{"compound": "NbO(AsO4)", "space_group": "#85", "method": "r²SCAN", "static dielectric constant used in the polaron calculation": 13.4, "average LO phonon energy [meV]": 81}